| Formula | Space group | Theory | Energy above hull (E_hull) [meV atom⁻¹] | Energy of cohesion [eV atom⁻¹] | Density of states at the Fermi level [per eV per atom] | Band-structure Sommerfeld coefficient γ_band [mJ/(mol K²)] | Density [g/cm³] |
|---|---|---|---|---|---|---|---|
| monoclinic Sr3Mg2Ga4 | C2/m | r2SCAN | 56 | 2.64 | 0.47 | 10.08 | 4.03 |
| VRu4Si3 | P4/mmm | r2SCAN | 11 | 6.12 | 0.17 | 3.20 | 8.91 |